DFT results

Ti2GeSi3 (#59), isolated In solute atom; DFT-r2SCAN; solution energy of In relative to its pure element: 1.07 eV; heat of solution of indium at its solubility limit: 1.07 eV; In-induced volume change per dopant atom: 9.5 Å^3